First-principles data

1. ordered Hg0.5Cd0.5Se0.5Te0.5 (space group Pmm2): SevenNet-l3i5 (machine-learned potential) cell volume V (4 atoms) 134.0 Å³, volume per atom 33.49 Å³